Computed values

- BiCaO2F [P21/m]: DFT-r2SCAN Ca-site Vzz 3.02 ×10²¹ V/m², ηQ(Ca) 0.47, magnitude of e²qQ/h at the Ca site 2.98 MHz, position of the highest-frequency peak in the calcium NQR spectrum 0.624 MHz, Bi-site Vzz -61.0 ×10²¹ V/m², ηQ(Bi) 0.30
- Al2GaCuSi2O10 [Pca21]: DFT-r2SCAN B0 155 GPa
- gallium antimonide (001) covered by rhodium germanide: DFT-r2SCAN interface energy per unit area 0.68 J m-2
- KZnUTe3 [P21/m]: r²SCAN+rVV10 saturation magnetic polarisation Js 0.17 T